Computed values

| Crystal | Theory | Remark | Inverse interface capacitance with both electronic and lattice screening [m²/F] | Excess equivalent oxide thickness Δteq with ions relaxed in the field [Å] |
|---|---|---|---|---|
| fcc Cu (100) covered by tetragonal LaOBr (001) | r²SCAN+rVV10 | an idealized interface; this method failed its lab check | 1.0 | 0.3 |